Calculated properties

r²SCAN predicts that MgHfWO6 in P42nm has a mean longitudinal polar phonon of 83 meV.
TM predicts that a (100) thin film of Fe5Rh (thickness ≈ 13 Å, Os substituted for the outermost Fe) has a work function of 5.24 eV.